{"compound": "SeO2", "space_group": "P21", "method": "r2SCAN+rVV10", "highest zone-centre vibrational wavenumber excluding the longitudinal-optical (LO) shift [cm-1]": 949, "frequency of the most intense Raman mode in the 700–1400 cm⁻¹ range [cm-1]": 949, "Raman scattering efficiency of the strongest peak in the 700–1400 cm⁻¹ range [10⁻⁹ per cm and steradian]": 705.3, "area of the dominant Raman band in the 700–1400 cm⁻¹ window normalised to the whole-spectrum area [%]": 30, "total Raman dS/dΩ (non-LO modes, 700–1400 cm⁻¹) [10⁻⁹ per cm and steradian]": 813.7}